First-principles data

Ca1 Sn1 Zn1 (#186) | r2SCAN | magnetic moment per atom: 0.00 μB/atom
Au2 In1 Pd9 (#123) | r2SCAN | small-sphere absorption in water over the 400–700 nm range: 20 μm²/μm³ | small-sphere absorption in water over the 700–1350 nm range: 3.9 μm²/μm³
CsLa(SO4)2 (P-3) | r²SCAN shifted to the HSE06 gap | zero-frequency electronic refractive index: 1.54 | clamped-ion dielectric permittivity ε(∞): 2.36 | RI at 589 nm: 1.55 | birefringence Δn at long wavelengths: 0.018 | birefringence at a wavelength of 589 nm: 0.018 | νd: 75
LaCu9Al4 (I4/mcm) | r2SCAN | L* value: 80 | CIELAB a*: 2 | CIELAB yellow-blue coordinate b*: 0.00 | C*ab: 2
Fm-3m HoS(100) on F-43m GaAs(110) | r²SCAN+rVV10 (remark: this method failed a lab check: work of separation) | work of separation: 1.23 J m⁻²
Au2BrI (P-421m) | LDA | lowest optical phonon frequency at Γ (imaginary shown as negative): 18.15 1/cm
amorphous Sr₀.₃₉Ta₀.₃₁Zr₀.₃Ox | r²SCAN+rVV10 (remark: a learned potential made the glass) | Cahill–Pohl κ_min at 300 K: 0.75 W/(m K) | high-temperature limit of the Cahill-Pohl minimum thermal conductivity: 0.81 W/(m K) | longitudinal acoustic (LA) sound velocity vLA: 4.36 km s⁻¹ | transverse sound velocity vt: 2.25 km s⁻¹
Al12 Mg17 (#217) | r2SCAN | V/N: 19.6 Å3/atom